Calculated properties

Compound, Symmetry, Functional, Result
TaTiSi2C4, P3m1, MS-PBEl, cell volume 97.07 Å³; number of atoms in the cell 8
Ru2CoAl3, P4/mmm, LDA, cell volume (6 atoms) 74.10 Å³; volume per atom 12.35 Å³
Ba3PbO4, Amm2, HSE06, cell volume V 328.4 Å³; number of atoms in the cell 16
Y3Mg3Pt2Ag, P-62m, r2SCAN, unit cell volume (Z = 1) 196.4 Å³; volume per atom 21.82 Å³
GeSiO4, Cmmm, r2SCAN, unit cell volume (12 atoms) 102.3 Å³; volume per atom 8.526 Å³
BaMnB2O5, P2_1/c, r2SCAN, unit cell volume (36 atoms) 465.8 Å³; volume per atom 12.94 Å³
CH8GaN, C2/c, r2SCAN+rVV10, unit cell volume (Z = 8) 823.7 Å³
Rb3Hg2ZnF9, P-3m1, r2SCAN, volume of the conventional unit cell 252.6 Å³; number of atoms in the cell 15
CuRh5Al9, R3, PBEsol, unit cell volume (hexagonal axes) 681.5 Å³; number of atoms in the cell 45; volume per atom 15.14 Å³
ZrGe5N8, R-3m, PBEsol, "cell volume V (hexagonal axes, 42 atoms) 447.5 Å³; volume per atom 10.65 Å³"
YMgAg, Pnma, r2SCAN, unit-cell volume 280.6 Å³; number of atoms in the cell 12
Ba4BiSbTe, I2_12_12_1, optB86b-vdW, conventional cell volume (28 atoms) 1139 Å³
SiC, C2, PBEsol, cell volume V 255.6 Å³; number of atoms in the cell 24; volume per atom 10.65 Å³
BaMgF4, Cmc2_1, PBEsol, conventional cell volume (Z = 4) 347.1 Å³
InAlO3, P6_3/mmc, r2SCAN, volume of the conventional unit cell 108.7 Å³; number of atoms in the cell 10
InGaPAs, R3m, PET-OMat-S (machine-learned potential), "unit cell volume (hexagonal axes, 12 atoms) 302.3 Å³"
RbMg4P2Bi, R-3m, r2SCAN, cell volume (hexagonal axes) 648.3 Å³; number of atoms in the cell 24
TaNbPd4, Cmmm, r2SCAN, unit-cell volume 190.1 Å³; number of formula units Z 2; volume per atom 15.84 Å³
AuAlS2, P2/c, r2SCAN, cell volume V 150.4 Å³; number of atoms in the cell 8
ReCoGe, P6_3/mmc, PBEsol, unit cell volume (Z = 2) 76.22 Å³; volume per atom 12.70 Å³
Sr4CaSi2, C2/m, r2SCAN, volume of the unit cell (84 atoms) 2978 Å³; volume per atom 35.45 Å³
NbMoZn4, P6_3mc, r2SCAN, cell volume V (12 atoms) 169.9 Å³
Cs2KGaF6, Fm-3m, PBEsol, volume of the unit cell 722.4 Å³; number of atoms in the cell 40
SrCa5Te6, C2/m, PET-MAD-S 1.6 (machine-learned potential), volume of the conventional unit cell 800.3 Å³; number of atoms in the cell 24